{"formula": "Bi3AsTe6", "sg": "R3m", "xc": "the Wannier-Mott model (on r2SCAN's masses and permittivity)", "remark": "by the Wannier-Mott model", "computed binding energy of the exciton that the optical gap counts [eV]": 0.00}